DFT results

compound & symmetry & method & result \\
\hline
Cs$_2$AuSn$_2$ & C2/c, #15 & r²SCAN, from the optical spectrum & intraband plasma frequency 1.92 eV \\
SrAu$_2$O$_4$ & I4$_1$/a, #88 & DFT-r2SCAN & energy required to liberate one O$_2$ molecule 1.76 eV per molecule; relative mass loss Δm/m$_0$ for the first O$_2$ release step 7.0 % \\